compound	space group	theory	remark	result
Sc₂Fe₃Cu	P6₃/mmc	DFT (r2SCAN)	-	electronic density of states at the Fermi level N(EF) 0.70 per eV per atom
KLuW2O8	C2/c	DFT (r2SCAN)	-	mean K Bader volume 17.9 Å^3; mean Lu Bader volume 11.7 Å^3; mean W Bader volume 9.1 Å^3; mean O Bader volume 13.3 Å^3
Mg₂InSn	P4/mmm	DFT (r2SCAN)	-	ε′(633 nm) -17; dielectric loss factor ε″ at 633 nm wavelength 25
Ge3Si13	P1	DFT (r2SCAN)	signs depend on the cell's orientation	piezo constant e21 0.00 C/m2; piezo constant e22 0.00 C/m2; piezo constant e23 0.00 C/m2; piezo constant e24 0.00 C/m2; piezo constant e25 0.00 C/m2; piezo constant e26 0.00 C/m2